Calculated properties

[HSE06 hybrid DFT] Al2S2IBr (space group Cm): calculated E_gap = 2.75 eV
[r2SCAN meta-GGA] BaMnAsF (space group P4/nmm), (112) surface: specific surface energy = 0.82 J/m2
[r2SCAN meta-GGA] ordered Cd0.2Zn0.8Se (space group R3m, no. 160) (remark: signs depend on the cell's orientation): electro-optic coefficient r33 = -3.44 pm/V, electro-optic coefficient r22 = 2.25 pm/V, electro-optic coefficient r51 = 1.52 pm/V, electro-optic coefficient r13 = 1.38 pm/V
[r2SCAN meta-GGA] Zr5GeSb3 (space group P63/mcm, no. 193): T_c using a Morel–Anderson pseudopotential μ* of 0.10 = 0.63 K, T_c using a Morel–Anderson pseudopotential μ* of 0.16 = 0.00 K
[r²SCAN+rVV10] Zn17.3Ga12.3Sn11.5O58.8 glass (remark: a learned potential made the glass): ⟨Z*⟩ of Ga = 2.96 e, ⟨Z*⟩ of O = -2.03 e, ⟨Z*⟩ of Sn = 3.93 e, ⟨Z*⟩ of Zn = 2.13 e
[r²SCAN+U] AmVP2O8 (space group C2/m, no. 12): electron density-of-states effective mass = 16 m₀, N_c at 300 K = 1.7e+21 cm⁻³, separation between the lowest conduction band and the next one of the same spin = 1.09 eV, hole effective mass = 15 m₀, hole DOS effective mass = 12 m₀, N_v at 300 K = 1e+21 cm⁻³
[r2SCAN meta-GGA] Zn2Si2AsP3 (space group C2, no. 5), at 300 K: lattice thermal conductivity along the a axis within a single 100 nm grain = 6.7 W/mK, lattice thermal conductivity along the b axis within a single 100 nm grain = 6.3 W/mK, phonon thermal conductivity in the c direction inside one 100 nm grain = 6.7 W/mK
[r2SCAN meta-GGA] Zr6C3O2 (space group C2/m, no. 12): total magnetic moment per atom = 0.00 μB per atom